| crystal | symmetry | system | method | remark | surface energy σ [J/m²] |
|---|---|---|---|---|---|
| Ba3Lu4O9 (barium lutetium oxide) | No. 155 | (01-12)-oriented surface | r2SCAN+rVV10 | perhaps lowered by a distortion | 1.11 |